DFT results

Cs2SeCl2Br4 (space group I4/mmm); PET-OMat-S+D3(BJ) (machine-learned potential); volume of the conventional unit cell 607.1 Å³; number of atoms in the cell 18; volume per atom 33.73 Å³
FeV2Si (space group Fm-3m); DFT-PBEsol (remark: not the ground state); volume of the conventional unit cell 194.7 Å³; number of formula units Z 4
TaCaP2 (space group R-3m); PET-OMAD-S (machine-learned potential); volume of the conventional unit cell (hexagonal axes, 12 atoms) 224.7 Å³
Sr3ZrSe5 (space group C2/m); DFT (r2SCAN); volume of the conventional unit cell (36 atoms) 1126 Å³